Calculated properties

PET-OMat-S (machine-learned potential) gives Ti₂Mn₂Pd₂AlGe [P4̄m2] a shear modulus (Hill average) of 55.38 GPa, a Young's modulus (Hill average) of 148.7 GPa, an elastic constant C11 of 245.5 GPa, an elastic constant C12 of 92.76 GPa, an elastic constant C13 of 134.5 GPa and an elastic constant C33 of 200.5 GPa.
DFT (PBEsol) predicts that In₃Ga₃AlAs₇ [R3m] (with the lattice vectors of In₃Ga₃AlSb₇) (remark: without LO-TO splitting) has a top optical phonon of 282 cm⁻¹.
DFT (r2SCAN) predicts that Sr₂Au₃In₆ [P6̄2m] has a states at Fermi level with spin-orbit coupling of 0.34 per eV per atom.
DFT (LDA) predicts that InGaPSb [P3m1] has a computed gap between filled and empty levels of 0.000 eV.
r2SCAN+U predicts that La3BiMn8O20 [Pm] has a net moment of 0.00 μB per atom.
MACE-MPA-0 (machine-learned potential) predicts that RuCo₅Ni₄ [Pm] has a shear modulus (Hill average) of 101.8 GPa, a Young's modulus (Hill average) of 263.8 GPa and a Poisson's ratio (Hill average) of 0.295.
DFT (r2SCAN) gives Pd₈Pt₂Zn [C2/m] a mean Bader basin volume (Pd) of 14.8 Å³, a mean Bader basin volume (Pt) of 16.6 Å³ and a mean Bader basin volume (Zn) of 11.0 Å³.
DFT (PBEsol) predicts that Au₃TaTe₄ [P4̄3m] (temperature: 300) has a lattice thermal conductivity along c at 300 K by the Boltzmann equation in PBEsol of 2.23 W/(m K).
DFT (r2SCAN) gives monoclinic lanthanum disulfide (T = 600 K) a lattice thermal conductivity (a) of 1.5 W/(m K), a lattice thermal conductivity (b) of 1.6 W/(m K) and a lattice thermal conductivity (c) of 1.5 W/(m K).
DFT (r2SCAN) gives Ba₆NpO₈ [Fm3̄m] a cohesive energy of 5.58 eV/atom and a density of 6.08 g/cm³.
r2SCAN+rVV10 predicts that BaNbO₃ (100) with a CuTe (001) overlayer has a work of separation of 1.27 J/m², a shortest distance across of 3.15 Å and a contact potential of 2.67 eV.
r2SCAN+U gives KCe(SO₄)₂·H₂O [P2₁/c] a site moments (Ce) of 0.95 μB.